Simulation summary

NiSi2 on In2AsP(001) | r²SCAN | interfacial energy γ 0.986 J/m²
Si (100)/CaSi interface, with interfacial Hf | r²SCAN | interfacial energy γ 0.42 J/m²
Ga2AsSb (001)/Nb3Ge interface | r²SCAN | interfacial energy γ 0.21 J/m²
AlGaN2 (000-1)/Rh3Se8 interface | r²SCAN | interfacial energy γ 1.95 J/m²
CdS (10-10)/Mo interface | r²SCAN | interfacial energy γ 0.86 J/m²
CdSe (10-10)/Ti2Ga3 interface | r²SCAN | interfacial energy γ 0.68 J/m²
Mo3Si on H-terminated diamond(110) | r²SCAN | interfacial energy γ 1.19 J/m²
CdS (0001)/Ba interface | r²SCAN | interfacial energy γ -4.77 J/m²
AlN (000-1)/Pd interface | r²SCAN | interfacial energy γ 1.67 J/m²
AlGaAs2 (001)/Tl interface | r²SCAN | interfacial energy γ 0.690 J/m²
Si (100)/Zr3Si2 interface, with interfacial N | r²SCAN | interfacial energy γ 0.24 J/m²
Si (111)/MoIr3 interface | r²SCAN | interfacial energy γ -0.35 J/m²
CuGa2 on β-Ga2O3(010) | r²SCAN | interfacial energy γ 1.36 J/m²